Computed values

PdSnAs (P21/c) by r2SCAN → C11 105 GPa, C12 56.9 GPa, C13 102 GPa, C22 209 GPa, C23 70.8 GPa, C33 156 GPa